DFT results

Calculations on Ti5Cu [Cmmm] (on the lattice of V5Cu) with HSE (remark: without LO-TO splitting) yield a highest Γ-point phonon frequency of 357 cm-1. Calculations on Eu2Te4O11 [C2/c] with r²SCAN yield a valence-band hole effective mass at an angle of 7° to the reciprocal axis c* of 2.0 m0, an effective hole mass along a direction 7° from the a axis of 6.0 m0 and a hole effective mass along [010] of 7.7 m0. Calculations on MnFeSnSe3 [Cmcm] with r²SCAN+rVV10 yield a ΔHf of -0.48 eV/atom. Calculations on a neutral Au-on-Y antisite in Y2PdAu3Ga4 [P-4m2] (30-atom cell) with optPBE-vdW yield an electronic density of states near the Fermi level (within about 0.4 eV) of 0.440 states/eV per atom. With r²SCAN + spin-orbit coupling, we obtain for beta-HfNI (remark: The undoped crystal's own electrons and holes change the coefficient by 10 μV/K or more up to 10¹⁸ per cm³ at 900 K, and the second set's often at heavier doping and lower temperature too. Those values hang on the gap, and on giving electrons and holes the same relaxation time. r2SCAN usually makes a gap too narrow. HSE06 gives these bands a gap of 1.32 eV) an intrinsic σ/τ along the a axis at 600 K of 0.0036 ×10¹⁸ per Ω m s, an intrinsic σ/τ along the a axis at 900 K of 0.088 ×10¹⁸ per Ω m s, a σc/τ (undoped, 600 K) of 0.00031 ×10¹⁸ per Ω m s and a σc/τ (undoped, 900 K) of 0.0061 ×10¹⁸ per Ω m s. With r²SCAN+U+rVV10, we obtain for TlAgMnBr4 [P21/m] an electron band mass of 0.54 m0. Calculations on Na2BaV2O7 [R32] with HSE yield a calculated VBM–CBM gap of 5.20 eV. With PBEsol+DMFT, we obtain for LaNiO2 [P4/mmm] (5 GPa) a largest persistent d-electron local moment in the paramagnet of 0.783 μB and a largest instantaneous d-shell moment m_inst of 1.081 μB. Calculations on the (111) surface of B2 TiTc with r²SCAN yield a WF of 3.93 eV. Calculations on ZrAgGa2 [P4/mmm] ((001)-plane biaxial strain: +3%) with GGA-PBEsol yield a lowest zone-centre optic mode frequency (negative when imaginary) of 94.78 cm-1. Calculations on an orthorhombic YGe (111) contact on tetragonal Na2HgO2 (001) with r²SCAN+rVV10 with HSE06 band edges (remark: this method failed a lab check: a barrier's change between two metals on one substrate) yield an n-SBH of 0.07 eV and a p-SBH of 2.72 eV. Calculations on Ca2SF2 [P-3m1] with r²SCAN yield a lowest zone-centre optic mode frequency (negative when imaginary) of 159.3 cm-1, an average lattice thermal conductivity at 300 K of 7.582 W/(m K), a basal-plane (⊥ c) lattice thermal conductivity at T = 300 K of 6.995 W/(m K), a lattice contribution to the c-axis thermal conductivity at 300 K of 8.755 W/(m K) and a direction-averaged lattice contribution to the thermal conductivity at 300 K with every element isotopically pure of 7.669 W/(m K). Calculations on Ba4AsO6 [R-3c] with GGA-PBEsol yield a ΔHf of -2.29 eV/atom. With HSE06 + spin-orbit coupling, we obtain for mobile electrons in Na3Sn2ClF6 [R-3c] a thermoelectric power (TEP) at 300 K with doping of 1e+18 per cubic centimetre of -588 μV K⁻¹, a thermoelectric power (TEP) at 300 K with doping of 1e+19 per cubic centimetre of -390 μV K⁻¹, a thermoelectric power (TEP) at 300 K with doping of 1e+20 per cubic centimetre of -192 μV K⁻¹ and a thermoelectric power (TEP) at 300 K with doping of 1e+21 per cubic centimetre of -42 μV K⁻¹. Calculations on N incorporated on the O sublattice (N_O) in tetragonal DyNbO4 with r²SCAN with HSE06 band edges (remark: further charges may be stable) yield a number of unpaired spins in charge state +3 of 0.00, a number of unpaired spins in charge state +2 of 1, a number of unpaired spins in charge state +1 of 0.00, a number of unpaired spins in charge state 0 of 1 and a number of unpaired spins in charge state -1 of 0.00. Calculations on La5MgCo2 [Immm] with r²SCAN yield a reflectance at 450 nm of 57 %, a reflectance at 550 nm of 58 %, a reflectance at 633 nm of 59 % and a reflectance at 650 nm of 60 %.